r2SCAN+U predicts that Ba4 Cr1 Nb3 O12 (Im-3m) has a number of 5p electrons per barium atom in filled states of 5.9, a normalized first moment of the occupied Ba 5p projected density of states about EF of -13.51 eV, a number of 3d electrons per chromium atom in filled states of 4.1, a normalized first moment of the occupied Cr 3d projected density of states about EF of -4.32 eV, a number of 4d electrons per niobium atom in filled states of 2.8 and a normalized first moment of the occupied Nb 4d projected density of states about EF of -5.65 eV.